Simulation summary

monoclinic Sr<sub>2</sub>BiSbO<sub>6</sub> in No. 12 by LDA => theoretical band gap 1.95 eV
rhombohedral indium monosulfide in No. 160, hydrogen in an interstitial position by r²SCAN+rVV10 with HSE06 band edges => transition level above valence band (+1/-1) 1.14 eV, transition level below conduction band (+1/-1) 0.52 eV
trigonal barium gallium hydride (BaGa<sub>2</sub>H<sub>2</sub>) in No. 164 by r²SCAN + SOC (remark: The undoped crystal's own electrons and holes change the coefficient by 10 μV/K or more up to 10²⁰ per cm³ at 300 K, up to 10²⁰ at 600 K and up to 10²⁰ at 900 K, and the second set's often at heavier doping and lower temperature too. Those values, of which some even have their sign reversed, hang on the overlap, and on giving electrons and holes the same relaxation time. r2SCAN can close a real gap. HSE06 gives these bands no gap) => undoped Seebeck coefficient (a, 300 K) -4 μV/K, undoped Seebeck coefficient (a, 600 K) -3 μV/K, undoped Seebeck coefficient (a, 900 K) 0 μV/K, undoped Seebeck coefficient (c, 300 K) -56 μV/K, undoped Seebeck coefficient (c, 600 K) -94 μV/K, undoped Seebeck coefficient (c, 900 K) -120 μV/K
tetragonal Fr<sub>2</sub>WOCl<sub>5</sub> in No. 107 by HSE06 => density of states within about 0.2 eV of the Fermi level 0.507 states/eV per atom
tetragonal Mo-Ni-Pd compound MoNi<sub>4</sub>Pd<sub>3</sub> in No. 139 by r²SCAN => field gradient Vzz (Mo) 0.97 ×10²¹ V/m², field gradient's asymmetry (Mo) 0.00, quadrupole coupling size (Mo) 0.514 MHz, highest NQR line (Mo) 0.154 MHz, field gradient Vzz (Ni) -2.60 ×10²¹ V/m², field gradient's asymmetry (Ni) 0.92
R3m ZrCl2(0001) on Pna21 CdP2(110) by r²SCAN+rVV10 with HSE06 band edges => valence offset (film less substrate) 0.58 eV, conduction offset (film less substrate) -0.17 eV
monoclinic titanium(IV) carbonate(011) slab in No. 14, terminated by O (out of CO), with C (out of CO) and O beneath, from the bulk band edges by r²SCAN => surface ionization energy 8.81 eV
trigonal Sn<sub>2</sub>PtS<sub>3</sub>Se<sub>3</sub> in No. 156 by rVV10 => shear modulus (Hill average) 20.91 GPa, Young's modulus (Hill average) 53.58 GPa, elastic constant C11 121.2 GPa, elastic constant C12 39.16 GPa, elastic constant C13 23.59 GPa, elastic constant C33 33.16 GPa
monoclinic PbC<sub>10</sub>N<sub>2</sub>H<sub>8</sub>Br<sub>2</sub> in No. 12 by r²SCAN+rVV10 and r²SCAN => electron Frohlich coupling 7.00, hole Frohlich coupling 5.73, mean longitudinal polar phonon 16 meV
orthorhombic barium gallium selenide (BaGa<sub>2</sub>Se<sub>4</sub>) in No. 66, gallium-on-selenium antisite defect, lattice site 8k, frac. coords. 0.25 0.25 0.16, growth environment most conducive to this defect by r²SCAN+rVV10 with HSE06 band edges (remark: further charges may be stable) => formation energy with Fermi level at valence band top (charge -3) 10.60 eV
tetragonal barium tantalum oxide (BaTa<sub>5</sub>O<sub>8</sub>) in No. 83 by r²SCAN (remark: metallic, and in good metals electrons carry most of the heat) => bulk over shear modulus 2.03, longitudinal sound speed 5.52 km/s, transverse sound speed 3.01 km/s, mean sound speed 3.36 km/s, Debye temperature 427 K, minimum lattice thermal conductivity 1.2 W/(m K)
monoclinic lithium tantalum oxide (LiTa<sub>3</sub>O<sub>8</sub>) in No. 15, carbon dopant on an oxygen site, Wyck. 8f, x/a = 0.12, y/b = 0.32, z/c = 0.08 by r²SCAN with HSE06 band edges => unpaired electrons (charge +4) 0.00, unpaired electrons (charge +2) 0.00, unpaired electrons (charge +1) 1, unpaired electrons (charge 0) 0.00, unpaired electrons (charge -2) 0.00